At the hybrid DFT (HSE06) level, ordered Cd0.6Hg0.4Te in #119 shows a theoretical smallest direct gap of 0.802 eV.
At the evGW0@PBEsol level, MgZn5S4Se2 in #156 (under an applied pressure of 1 GPa) shows a theoretical smallest direct gap of 2.943 eV.